With r2SCAN+U, we obtain for trigonal Cr1 O6 Sc1 Te1 (P-31c) a net magnetization of 0.00 μ_B/atom.
With r2SCAN+U+rVV10, we obtain for Cs3LiCo2Br8 (P-3m1) a mh* (ab plane) of 8.6 mₑ and a hole effective mass along the c axis of 22 mₑ.
With r²SCAN, we obtain for orthorhombic Pd1 Pt2 Ta1 (Pmmn) an elastic stiffness constant C44 of 103 GPa, an elastic stiffness constant C55 of 78.2 GPa and an elastic stiffness constant C66 of 62.9 GPa.
With r2SCAN+rVV10, we obtain for NiCu2Al3 (P4/mmm) an enthalpy of formation of -0.37 eV atom⁻¹.
With r2SCAN+U+rVV10, we obtain for a (001)-oriented triclinic Cr3 F8 In2 surface (P-1) (In-terminated, with F beneath) a cleavage energy per unit area of 15.9 meV/Å² and a mean in-plane tensile surface stress of 0.0 N/m.
With r2SCAN+rVV10 and r2SCAN, we obtain for triclinic In2 Se2 Te2 Zn1 (P1) (remark: signs depend on the cell's orientation) a piezoelectric coefficient d11 of -2.5 pC/N, a piezoelectric coefficient d12 of 1.2 pC/N, a piezoelectric coefficient d13 of 1.1 pC/N, a piezoelectric coefficient d14 of 5.8 pC/N, a piezoelectric coefficient d15 of -2.1 pC/N and a piezoelectric coefficient d16 of 0.4 pC/N.
With r²SCAN, we obtain for tetragonal La2 Pd2 Sb1 (P4/mbm) a N_5d(EF) of La in states/(eV·La atom) of 0.90, a N_4f(EF) of La in states/(eV·La atom) of 0.10, a N_4d(EF) of Pd in states/(eV·Pd atom) of 0.18, a N_5s(EF) of Sb in states/(eV·Sb atom) of 0.020 and a N_5p(EF) of Sb in states/(eV·Sb atom) of 0.35.
With r2SCAN+rVV10, we obtain for the CuZn(110)/single-layer ZrSe3 contact (remark: the sheet didn't stay whole) an unrelaxed work of separation W_sep of 1.21 J/m², an interfacial spacing of 2.44 Å, a work function Φ of the contact of 4.81 eV and a VL shift on addition of the two-dimensional layer of 0.296 eV.
With HSE, we obtain for trigonal Cd1 Hg1 Mg2 Te4 (P3m1) (-1% biaxial strain parallel to (0001)) a lowest zone-centre optic mode frequency (negative when imaginary) of 23.07 1/cm.
With HSE, we obtain for a (010)-oriented triclinic Co3 Cr4 O24 P6 surface (P-1) (CrO3-terminated, with P beneath, from the bulk band edges) a conduction band minimum below the vacuum level of 3.57 eV.
Calculations on monoclinic Co6 Fe1 Ga3 (P2_1/m) with r²SCAN yield a magnetic polarization J of 1.13 T and a spin polarisation P(EF) of 25 %.
Calculations on tetragonal Ir1 Ta1 (P4/mmm) with AM05 (remark: without LO-TO splitting) yield an ω_max(Γ) of 181 1/cm.
Calculations on cubic Ru2 Ta1 Ti1 (Fm-3m) with PBEsol+DMFT at 600 K with a fixed double counting, paramagnetic yield a DMFT-calculated electronic gap of the paramagnet of 0.0 eV, a DMFT mass enhancement of 1.10, a DMFT-calculated electronic heat capacity coefficient per f.u. of 9.0 mJ/(mol K²), an instantaneous on-site magnetic moment m_inst (DMFT) of 1.571 Bohr magnetons and a long-time μ_loc (DMFT) of 0.10 Bohr magnetons.
With r²SCAN, we obtain for Nb5Cu (Cmmm) an average Bader charge of Nb of 0.17 e and an average Bader charge of Cu of -0.87 e.
Calculations on monoclinic Cl6 Cu1 H1 K2 (P2_1/c) with r2SCAN+rVV10 yield a mh at 11° to the (001) plane normal of 3.4 mₑ, an effective mass of holes in the b direction of 13 mₑ and a hole effective mass mh* at 11° from [100] of 39 mₑ.
With r²SCAN, we obtain for tetragonal Li4 O5 Os1 (I4/m) a distance to the convex hull of 17 meV atom⁻¹, a cohesive energy of 4.68 eV atom⁻¹, a density ρ of 5.78 g/cm^3 and a formation energy per atom including spin-orbit coupling of -1.822 eV atom⁻¹.